## orthorhombic BiCd₂O₂(AsO₄) (space group Cmc2₁)
DFT (r2SCAN) results
volume of the unit cell (40 atoms): 566.4 Å³

## orthorhombic PbTi₂SnO₆ (space group Amm2)
DFT-PBEsol results
volume of the unit cell (Z = 2): 260.2 Å³

## orthorhombic Ag₄Al (space group Immm)
DFT (r2SCAN) results
unit cell volume: 168.1 Å³
number of atoms in the cell: 10
volume per atom: 16.81 Å³

## tetragonal TiS₂ (space group I4/m)
DFT (r2SCAN) results
cell volume V (Z = 8): 541.2 Å³

## trigonal ordered InSe₀.₅S₀.₅ (space group P-3m1)
DFT (LDA) results
unit cell volume: 210.2 Å³
number of atoms in the cell: 8
volume per atom: 26.27 Å³

## tetragonal PrTeCl (space group P4/nmm)
DFT (r2SCAN) results
volume of the unit cell: 166.3 Å³
number of atoms in the cell: 6

## Y4CBi2 (space group I4/mmm)
r²SCAN+rVV10 results
cell volume: 369.2 Å³
number of atoms in the cell: 14
volume per atom: 26.37 Å³

## cubic Ca₂AlNbO₆ (space group Fm-3m)
r²SCAN+D3(BJ)-ATM results
volume of the conventional unit cell (Z = 4): 448.0 Å³

## NiCuTe (space group F-43m)
HISS+SOC results
cell volume (12 atoms): 195.5 Å³

## wurtzite GaP (space group P6₃mc)
SevenNet-l3i5 (machine-learned potential) results
conventional cell volume: 83.68 Å³
number of atoms in the cell: 4

## Li2PuPd2P2 (space group R-3m)
DFT (r2SCAN) results
unit-cell volume (hexagonal axes): 335.4 Å³
number of atoms in the cell: 21

## tetragonal Li₂CdI₄ (space group I-4)
r²SCAN+rVV10 results
unit-cell volume: 498.8 Å³
number of formula units Z: 2
volume per atom: 35.63 Å³

## CrB-type YSi (space group Cmcm)
DFT (r2SCAN) results
cell volume V: 173.8 Å³
number of atoms in the cell: 8
volume per atom: 21.72 Å³

## AgPt2ScO4 (space group Immm)
DFT-PBE results
remark: doubtful: it relaxed to a cell whose proportions differ from the given one's by over 8%
volume of the unit cell (16 atoms): 201.5 Å³

## Hf2TiB6 (space group R-3m)
PET-OMAD-S (machine-learned potential) results
volume of the conventional unit cell (hexagonal axes, 27 atoms): 252.0 Å³
volume per atom: 9.335 Å³

## rhombohedral BaLaScZrO₆ (space group R3)
DFT (r2SCAN) results
conventional cell volume (hexagonal axes): 424.8 Å³
number of formula units Z: 3
volume per atom: 14.16 Å³

## KMg3GeAs (space group P4/nmm)
DFT (r2SCAN) results
conventional cell volume: 288.0 Å³
number of formula units Z: 2

## Cr (space group Im-3m)
PET-MAD-S 1.6 (machine-learned potential) results
unit cell volume: 22.89 Å³
number of atoms in the cell: 2

## trigonal Sn₃SSe₂ (space group P-3m1)
CHGNet 0.3.0 (machine-learned potential) results
unit cell volume: 161.0 Å³
number of formula units Z: 1

## hexagonal HfS₂ (space group P6₃/mmc)
rev-vdW-DF2 results
cell volume (Z = 2): 131.9 Å³

## orthorhombic GdBi₃O₄Cl₄ (space group Pmm2)
r²SCAN+rVV10 results
unit cell volume (Z = 1): 219.6 Å³

## trigonal Cs₃CuCd₂Cl₉ (space group P-3m1)
r²SCAN+rVV10 results
volume of the unit cell (Z = 1): 400.1 Å³

## tetragonal SrMg₆In₂ (space group P4/mmm)
hybrid DFT (HSE06) results
unit-cell volume: 234.9 Å³
number of atoms in the cell: 9

## monoclinic RbAg₃Se₂ (space group C2/m)
DFT (r2SCAN) results
unit cell volume: 603.6 Å³
number of formula units Z: 4